{"formula": "spinel ZnIn2O4", "sg": "Fd-3m", "xc": "r²SCAN", "unit-cell volume (56 atoms) [Å³]": 711.2}
{"formula": "orthorhombic CN", "sg": "Pnnm", "xc": "PBEsol", "unit-cell volume (Z = 4) [Å³]": 49.01}
{"formula": "cubic InCu4Ca", "sg": "F-43m", "xc": "MACE-MPA-0 (machine-learned potential)", "unit-cell volume [Å³]": 385.9, "number of atoms in the cell": 24}
{"formula": "orthorhombic NbVTa2O10", "sg": "Amm2", "xc": "PBE", "unit-cell volume (28 atoms) [Å³]": 469.1}
{"formula": "Na2MgNiF6", "sg": "Pc", "xc": "r²SCAN+U", "unit-cell volume (Z = 2) [Å³]": 230.0}
{"formula": "monoclinic lithium cuprate", "sg": "C2/m", "xc": "r²SCAN", "unit-cell volume [Å³]": 91.30, "number of atoms in the cell": 10, "volume per atom [Å³]": 9.130}
{"formula": "IrNi3Si4", "sg": "Pmc21", "xc": "SevenNet-l3i5 (machine-learned potential)", "unit-cell volume [Å³]": 206.3, "number of formula units Z": 2}
{"formula": "tetragonal Pd2Ti", "sg": "I4/mmm", "xc": "TPSS", "unit-cell volume [Å³]": 91.07, "number of formula units Z": 2}
{"formula": "tetragonal MgGeBi2", "sg": "I-42d", "xc": "N12", "unit-cell volume [Å³]": 552.3, "number of atoms in the cell": 16}
{"formula": "rhombohedral strontium zirconate", "sg": "R3c", "xc": "PBEsol", "unit-cell volume (hexagonal axes) [Å³]": 413.5, "number of formula units Z": 6}
{"formula": "rhombohedral BeK2Cs2As2", "sg": "R-3m", "xc": "LDA+SOC", "unit-cell volume (hexagonal axes, 21 atoms) [Å³]": 744.6, "volume per atom [Å³]": 35.46}
{"formula": "orthorhombic SeOI2", "sg": "Pmmn", "xc": "r²SCAN+D3(BJ)", "unit-cell volume [Å³]": 243.1, "number of formula units Z": 2}
{"formula": "tetragonal CuPN2", "sg": "I-42d", "xc": "B3LYP", "unit-cell volume [Å³]": 158.4, "number of atoms in the cell": 16}
{"formula": "orthorhombic rubidium tetrachlorocuprate", "sg": "Cmce", "xc": "PBE0", "unit-cell volume (28 atoms) [Å³]": 835.2, "volume per atom [Å³]": 29.83}
{"formula": "trigonal Zn8ZrHf3", "sg": "P3m1", "xc": "r²SCAN", "unit-cell volume [Å³]": 194.9, "number of formula units Z": 1}
{"formula": "tetragonal Fe3Ti2Zr", "sg": "P4/mmm", "xc": "r²SCAN", "unit-cell volume [Å³]": 87.84, "number of formula units Z": 1, "volume per atom [Å³]": 14.64}
{"formula": "rhombohedral ZrAl2SrO6", "sg": "R32", "xc": "PBEsol", "unit-cell volume (hexagonal axes, Z = 3) [Å³]": 305.7}
{"formula": "ScS", "sg": "P63/mmc", "xc": "r²SCAN", "unit-cell volume [Å³]": 72.09, "number of formula units Z": 2}
{"formula": "tetragonal V2Ti2Zn3LiN8", "sg": "P-4", "xc": "r²SCAN", "unit-cell volume [Å³]": 184.8, "number of atoms in the cell": 16}
{"formula": "GeSi7", "sg": "Cm", "xc": "r²SCAN", "unit-cell volume (16 atoms) [Å³]": 327.1, "volume per atom [Å³]": 20.44}
{"formula": "cubic Au3Mo", "sg": "Fm-3m", "xc": "MACE-MPA-0 (machine-learned potential)", "remark": "not the ground state", "unit-cell volume (16 atoms) [Å³]": 280.1}
{"formula": "CsAu3S2", "sg": "P-3m1", "xc": "PBEsol", "unit-cell volume [Å³]": 171.8, "number of formula units Z": 1, "volume per atom [Å³]": 28.63}
{"formula": "hexagonal hafnium diboride", "xc": "revPBE", "unit-cell volume [Å³]": 30.27, "number of atoms in the cell": 3}
{"formula": "orthorhombic AlAu3Sr2", "sg": "Pmm2", "xc": "PBEsol", "unit-cell volume [Å³]": 147.7, "number of atoms in the cell": 6}